LaCeCd2As2O2 [P4mm] by r²SCAN → volume of the unit cell 164.0 Å³, number of formula units Z 1, volume per atom 20.50 Å³
Pt4BP [P4/mmm] by r²SCAN → cell volume V (6 atoms) 85.27 Å³
Ba2Ag2Al2Ga3Sn [C2] by r²SCAN → unit cell volume (Z = 2) 479.5 Å³, volume per atom 23.97 Å³
Sc12Ni5Zn [Immm] by r²SCAN → cell volume 690.8 Å³, number of formula units Z 2, volume per atom 19.19 Å³
C5H4O2N4 [P-1] by r²SCAN+rVV10 → cell volume (30 atoms) 273.9 Å³, volume per atom 9.130 Å³
Ba2Al3Si [P-6m2] by optPBE-vdW → unit cell volume 178.6 Å³, number of formula units Z 1, volume per atom 29.77 Å³
Li2AgSb [Cmcm] by r²SCANh → unit-cell volume (16 atoms) 330.7 Å³
W2NiIr [Pmmm] by r²SCAN → unit-cell volume 56.32 Å³, number of formula units Z 1
BiSbSTe2 [R3m] by LDA → unit-cell volume (hexagonal axes, Z = 3) 439.6 Å³
BaY2ZnO5 [Pnma] by HSE06+D3 → conventional cell volume (36 atoms) 481.7 Å³
Hf3N2 [R3m] by PBE → cell volume V (hexagonal axes) 209.8 Å³, number of atoms in the cell 15
RbF2 [I4/mmm] by r²SCAN+SOC → unit-cell volume (Z = 2) 112.5 Å³
Sr3Ti2HfO9 [P-3m1] by HSE06 → unit cell volume (15 atoms) 187.5 Å³, volume per atom 12.50 Å³
cubic perovskite CsPbF3 by r²SCAN+rVV10 → unit cell volume (Z = 1) 110.7 Å³
Y3Sc4AlN8 [Pm] by PET-OMat-S (machine-learned potential) → volume of the unit cell (16 atoms) 200.0 Å³
CdHfS3 [R-3] by r²SCAN+rVV10 → volume of the unit cell (hexagonal axes) 652.5 Å³, number of formula units Z 6
YGaAl2N4 [P3m1] by PW91 → volume of the unit cell (8 atoms) 101.7 Å³
SnClF3 [I4mm] by r²SCAN+rVV10 → unit cell volume (Z = 2) 187.3 Å³, volume per atom 18.73 Å³
Hf3GeO8 [P1] by r²SCAN → volume of the unit cell 133.3 Å³, number of atoms in the cell 12, volume per atom 11.11 Å³
zincblende SnSi by r²SCAN → cell volume 217.8 Å³, number of formula units Z 4
ordered Sn0.5Si0.5O2 [C2] by SevenNet-l3i5 (machine-learned potential) → conventional cell volume 462.0 Å³, number of atoms in the cell 24
Cs2MgI4 [I4/mmm] by r²SCAN → unit cell volume 654.7 Å³, number of formula units Z 2, volume per atom 46.77 Å³
A15 Cr by PBEsol → cell volume 90.38 Å³, number of atoms in the cell 8
MnPt6Cu [Fm-3m] by r²SCAN → conventional cell volume 470.4 Å³, number of formula units Z 4